Simulation summary

compound; space group; system; method; remark; result
tetragonal double perovskite GaSr₂SbO₆; -; W at the Sb position (W(Sb)); r2SCAN with HSE06 band edges; further charges may be stable; "(+/0) level relative to the valence band maximum 3.22 eV; (+/0) level's depth below the conduction band minimum 0.01 eV"
non-crystalline Hf₁₈.₁₈N₁₈.₁₈O₄₅.₄₅Si₁₈.₁₈; -; Pt at the Si position (Pt(Si)), mean over sites; HSE06; "this method failed its lab check in oxides; a learned potential made the glass"; "(2-/3-) level relative to the valence band maximum 2.98 eV; (2-/3-) level's depth below the conduction band minimum 1.41 eV; (0/2-) level relative to the valence band maximum 1.97 eV; (0/2-) level's depth below the conduction band minimum 2.41 eV; (-/3-) level relative to the valence band maximum 2.55 eV; (-/3-) level's depth below the conduction band minimum 1.83 eV"
orthorhombic In₂Sr₃P₄; Pnnm; Li at the Sr position (Li(Sr)), site 4g at 0.29 0.2 0; DD-RSH-CAM; -; "(0/-) level relative to the valence band maximum 0.02 eV; (0/-) level's depth below the conduction band minimum 1.41 eV"
cubic Si₃N₄; -; N vacancy (V(N)); HSE06; -; "(0/-) level relative to the valence band maximum 4.49 eV; (0/-) level's depth below the conduction band minimum 0.26 eV"
orthorhombic ZrCuNaS₃; Cmcm; Ni at the Zr position (Ni(Zr)); HSE06; further charges may be stable; "(-/2-) level relative to the valence band maximum 0.13 eV; (-/2-) level's depth below the conduction band minimum 1.28 eV"
thortveitite (Sc2Si2O7); C2/m; N on O's site, site 4i at 0.39 0 0.72; r2SCAN with HSE06 band edges; further charges may be stable; "(3+/2+) level relative to the valence band maximum 1.24 eV; (3+/2+) level's depth below the conduction band minimum 5.15 eV; (2+/+) level relative to the valence band maximum 1.35 eV; (2+/+) level's depth below the conduction band minimum 5.04 eV; (+/0) level relative to the valence band maximum 1.54 eV; (+/0) level's depth below the conduction band minimum 4.85 eV"
BaGa2Se4; Cccm; N on Se's site, site 8l at 0.24 0.91 0; r2SCAN+rVV10 with HSE06 band edges; -; "(+/0) level relative to the valence band maximum 0.10 eV; (+/0) level's depth below the conduction band minimum 2.71 eV; (0/-) level relative to the valence band maximum 0.89 eV; (0/-) level's depth below the conduction band minimum 1.92 eV"
orthorhombic PtCuBiS₃; P2₁2₁2₁; interstitial H (Hᵢ); r2SCAN with HSE06 band edges; -; "(+/-) level relative to the valence band maximum 1.07 eV; (+/-) level's depth below the conduction band minimum 0.21 eV"